Computed values

When Sn2Ba [P-3m1, trigonal] is calculated with r²SCAN with spin-orbit coupling, the E_inv (r2SCAN, negative for inverted bands) is -1.47 eV.